formula & symmetry & case & functional & remark & result \\
\hline
HfS2 & R-3m, No. 166 & nanosheet, 2 monolayers & optB88-vdW & - & surface ionization energy 6.71 eV \\
CaPtSn3 & I4mm, No. 107 & - & r2SCAN & - & bulk modulus 71 GPa \\
ordered Cs0.6Na0.4Cl & Immm, No. 71 & - & r2SCAN+SOC & - & r2SCAN gap with the coupling 5.57 eV \\
Au3Cu2Ga & Cmmm, No. 65 & - & r2SCAN & - & states at the Fermi level 0.29 per eV per atom \\
Ga4Ir5Ni & P4/mmm, No. 123 & - & r2SCAN & - & interband ε2 (3 eV) 16; interband ε2 (5 eV) 7.7 \\
TiSiC2 & P3m1 & -1% uniaxial strain along [0001] & HSE06 & - & mean transverse strain 0.204 % \\
6H-perovskite Ba3ErO9Ru2 & - & - & r2SCAN & - & electron density of states mass 15 m_e; effective density of conduction states at 300 K 1.4e+21 per cm³; distance to the next conduction band of its spin 0.00 eV; hole mass 4.4 m_e; hole density of states mass 5.9 m_e; effective density of valence states at 300 K 3.6e+20 per cm³ \\
Br4I2K2Te & I4/m, No. 87 & (001) biaxial strain, ε∥ = +3%, ε⊥ = 0 & PBEsol & without LO-TO splitting & highest zone-center phonon frequency 179 cm⁻¹ \\
L12 Fe3Pd & Pm-3m & transition: Curie & r2SCAN disordered spins & - & mean-field Curie temperature from disordered spins 1562 K \\
Ti2AlC MAX phase & P63/mmc & Al 2p core level, reference: aluminium, in space group 225 & r2SCAN & - & binding energy from the Fermi level 71.80 eV; binding energy shift -0.90 eV; initial state part of the shift -1.03 eV; screening part of the shift 0.13 eV \\
GaRhZr4 & I422, No. 97 & - & r2SCAN & - & field gradient Vzz (Zr) -6.94 ×10²¹ V/m²; field gradient's asymmetry (Zr) 0.85; quadrupole coupling size (Zr) 29.5 MHz; highest NQR line (Zr) 8.00 MHz; field gradient Vzz (Rh) -4.16 ×10²¹ V/m²; field gradient's asymmetry (Rh) 0.00 \\
ordered Hg0.6Zn0.4Te & Cm, No. 8 & - & Stillinger-Weber (force field) & without LO-TO splitting & highest zone-center phonon frequency 263 cm⁻¹ \\